GGA-PBEsol run on MnTi₄Se₈ [F-43m] finished: unit cell volume (52 atoms) = 1114 Å³, volume per atom = 21.42 Å³
GGA-PBEsol run on GaV₄MgC₂ [P-6m2] finished: cell volume V (Z = 1) = 98.28 Å³, volume per atom = 12.28 Å³
r2SCAN meta-GGA run on Ag₃SrSF [P4/nmm] finished: cell volume (12 atoms) = 220.1 Å³, volume per atom = 18.34 Å³
r²SCAN+rVV10 run on TeO2 [Fdd2] finished: unit cell volume (24 atoms) = 369.4 Å³, volume per atom = 15.39 Å³